DFT results

- hexagonal barium zinc germanide BaZnGe in P6_3/mmc: DFT-r2SCAN linear thermal expansion coefficient αa at 300 K 13.5 ppm/°C, axial thermal expansivity (1/b)(db/dT) at 300 K 13.5 ppm/°C, linear thermal expansion coefficient along the c axis at 300 K 17.8 ppm/°C
- orthorhombic BaSiO3: DFT-r2SCAN linear thermal expansion coefficient αa at 300 K 13.4 ppm/°C, axial thermal expansivity (1/b)(db/dT) at 300 K 18.2 ppm/°C, linear thermal expansion coefficient along the c axis at 300 K 3.7 ppm/°C